* tetragonal SrMg4 [I4/m]: HSE06 cell volume V (10 atoms) 283.4 Å³
* orthorhombic SiSe2 [C222_1]: PBEsol cell volume V 669.3 Å³, number of formula units Z 8